Simulation summary

* Hf2Ti3NbN6 (space group P4/mmm): r2SCAN cell volume V 126.2 Å³, number of atoms in the cell 12
* wurtz-kesterite ZnAg2SiS4: r2SCAN+rVV10 cell volume V (Z = 2) 328.6 Å³
* Hf2GeAs3 (space group P-4m2): SCAN cell volume V (6 atoms) 109.5 Å³, volume per atom 18.25 Å³
* TaTlF6 (space group R-3): HSE06 cell volume V (hexagonal axes, 24 atoms) 441.1 Å³
* NaReO4 (sodium perrhenate) (space group I41/amd): PBEsol cell volume V (Z = 4) 399.9 Å³
* matlockite PbFCl (space group P4/nmm): PBE cell volume V 125.9 Å³, number of atoms in the cell 6, volume per atom 20.99 Å³
* Zn5MgO6 (space group P-4m2): PBE cell volume V (12 atoms) 181.1 Å³
* SbInTe3 (space group P21/m): PBEsol cell volume V 316.1 Å³, number of atoms in the cell 10
* Ga2In3P2As3 (space group Imm2): PBEsol cell volume V (20 atoms) 496.2 Å³
* HT-PtTiGe: PET-OMat-S (machine-learned potential) cell volume V 190.2 Å³, number of atoms in the cell 12
* Li2ZrAs2 (space group P-3m1): HSE06 cell volume V 92.30 Å³, number of formula units Z 1
* HgLiC12 (space group P6/mmm): GFN1-xTB (tight binding) cell volume V 173.8 Å³, number of atoms in the cell 14